Calculated properties

We ran r²SCAN on PdScAs (P2_1/m, No. 11) and found that its plasma frequency ω_p is 1.00 eV, its root-mean-square Fermi velocity is 2.39 ×10⁵ m/s, its interconnect figure of merit ρλ is 133 ×10⁻¹⁶ Ω m², its min. plasma freq. is 0.76 eV, its maximum plasma frequency is 1.13 eV and its figure of merit ρλ along the optimal transport axis is 98.3 ×10⁻¹⁶ Ω m². When SrPdAu (C2/m) is calculated with r²SCAN, the plasma frequency ω_p is 4.25 eV, the root-mean-square Fermi velocity is 6.95 ×10⁵ m/s, the interconnect figure of merit ρλ is 19.3 ×10⁻¹⁶ Ω m², the min. plasma freq. is 2.99 eV, the maximum plasma frequency is 4.82 eV and the figure of merit ρλ along the optimal transport axis is 15.0 ×10⁻¹⁶ Ω m². When Al2Pt7CaSr2 (R-3m, No. 166) is calculated with r²SCAN, the plasma frequency ω_p is 3.16 eV, the root-mean-square Fermi velocity is 4.45 ×10⁵ m/s, the interconnect figure of merit ρλ is 23.5 ×10⁻¹⁶ Ω m², the min. plasma freq. is 2.80 eV, the maximum plasma frequency is 3.79 eV and the figure of merit ρλ along the optimal transport axis is 16.7 ×10⁻¹⁶ Ω m². When Al3PtZr3Si2 (P-62m, No. 189) is calculated with r²SCAN, the plasma frequency ω_p is 3.17 eV, the root-mean-square Fermi velocity is 3.18 ×10⁵ m/s, the interconnect figure of merit ρλ is 18.2 ×10⁻¹⁶ Ω m², the min. plasma freq. is 2.50 eV, the maximum plasma frequency is 3.46 eV and the figure of merit ρλ along the optimal transport axis is 16.3 ×10⁻¹⁶ Ω m². We ran r²SCAN on RuMnLaGe2 (I-4m2, No. 119) and found that its plasma frequency ω_p is 3.24 eV, its root-mean-square Fermi velocity is 4.90 ×10⁵ m/s, its interconnect figure of merit ρλ is 23.5 ×10⁻¹⁶ Ω m², its min. plasma freq. is 2.99 eV, its maximum plasma frequency is 3.69 eV and its figure of merit ρλ along the optimal transport axis is 18.2 ×10⁻¹⁶ Ω m². When Fe2Sc3Ge3 (Cmcm, No. 63) is calculated with r²SCAN, the plasma frequency ω_p is 1.89 eV, the root-mean-square Fermi velocity is 2.35 ×10⁵ m/s, the interconnect figure of merit ρλ is 35.2 ×10⁻¹⁶ Ω m², the min. plasma freq. is 0.86 eV, the maximum plasma frequency is 2.28 eV and the figure of merit ρλ along the optimal transport axis is 25.3 ×10⁻¹⁶ Ω m². When Ga2RhMn (P4/mmm, No. 123) is calculated with r²SCAN, the plasma frequency ω_p is 5.46 eV, the root-mean-square Fermi velocity is 6.54 ×10⁵ m/s, the interconnect figure of merit ρλ is 11.7 ×10⁻¹⁶ Ω m², the min. plasma freq. is 4.85 eV, the maximum plasma frequency is 6.51 eV and the figure of merit ρλ along the optimal transport axis is 8.90 ×10⁻¹⁶ Ω m². We ran r²SCAN on AuIn3Ga3Ge2 (P-62m) and found that its plasma frequency ω_p is 6.13 eV, its root-mean-square Fermi velocity is 9.27 ×10⁵ m/s, its interconnect figure of merit ρλ is 13.1 ×10⁻¹⁶ Ω m², its min. plasma freq. is 5.90 eV, its maximum plasma frequency is 6.57 eV and its figure of merit ρλ along the optimal transport axis is 11.7 ×10⁻¹⁶ Ω m². When Cu2GaTe2S (Cc) is calculated with r²SCAN, the plasma frequency ω_p is 2.57 eV, the root-mean-square Fermi velocity is 3.71 ×10⁵ m/s, the interconnect figure of merit ρλ is 30.0 ×10⁻¹⁶ Ω m², the min. plasma freq. is 2.28 eV, the maximum plasma frequency is 2.78 eV and the figure of merit ρλ along the optimal transport axis is 26.2 ×10⁻¹⁶ Ω m². When Bi2TlLiCs2 (Ibam, No. 72) is calculated with r²SCAN+rVV10, the plasma frequency ω_p is 0.38 eV, the root-mean-square Fermi velocity is 2.07 ×10⁵ m/s, the interconnect figure of merit ρλ is 735 ×10⁻¹⁶ Ω m², the min. plasma freq. is 0.15 eV, the maximum plasma frequency is 0.49 eV and the figure of merit ρλ along the optimal transport axis is 476 ×10⁻¹⁶ Ω m². When ZrSc2Ca3As6 (C2/m, No. 12) is calculated with r²SCAN, the plasma frequency ω_p is 3.23 eV, the root-mean-square Fermi velocity is 5.12 ×10⁵ m/s, the interconnect figure of merit ρλ is 25.6 ×10⁻¹⁶ Ω m², the min. plasma freq. is 2.50 eV, the maximum plasma frequency is 3.54 eV and the figure of merit ρλ along the optimal transport axis is 21.3 ×10⁻¹⁶ Ω m². When Lu5Ge3O (I4/mcm, No. 140) is calculated with r²SCAN, the plasma frequency ω_p is 1.91 eV, the root-mean-square Fermi velocity is 2.64 ×10⁵ m/s, the interconnect figure of merit ρλ is 42.1 ×10⁻¹⁶ Ω m², the min. plasma freq. is 1.32 eV, the maximum plasma frequency is 2.14 eV and the figure of merit ρλ along the optimal transport axis is 36.0 ×10⁻¹⁶ Ω m².